Computed values

We ran r2SCAN+U on LuV2O6 (P-1) and found that its stiffness matrix element C11 is 162 GPa, its stiffness matrix element C12 is 62.1 GPa, its stiffness matrix element C13 is 84.2 GPa, its stiffness matrix element C22 is 187 GPa, its stiffness matrix element C23 is 70.2 GPa and its stiffness matrix element C33 is 253 GPa. When CaAl₂Si₂ (P3̄m1, #164) is calculated with r2SCAN + SOC (remark: The undoped crystal's own electrons and holes change the coefficient by 10 μV/K or more up to 10²⁰ per cm³ at 300 K, up to 10²⁰ at 600 K and up to 10²¹ at 900 K, and the second set's often at heavier doping and lower temperature too. Those values, of which some even have their sign reversed, hang on the overlap, and on giving electrons and holes the same relaxation time. r2SCAN can close a real gap. HSE06 gives these bands no gap), the undoped thermopower S at 300 K with relaxation time inversely proportional to the DOS is -30 uV/K, the undoped thermopower S at 600 K with relaxation time inversely proportional to the DOS is -37 uV/K and the undoped thermopower S at 900 K with relaxation time inversely proportional to the DOS is -43 uV/K. We ran DFT (r2SCAN) on KCa₄(BO₃)₃ (Ama2, #40) and found that its frequency of the most intense IR-active phonon is 1275 cm⁻¹, its intensity of the strongest infrared line is 2677 km/mol, its ΣI_IR is 12023 km/mol and its max. polar LO freq. is 1376 cm⁻¹. We ran DFT (r2SCAN) on Nb₂N₃ (Pnma, #62) and found that its density of states at the Fermi level is 0.24 per eV per atom.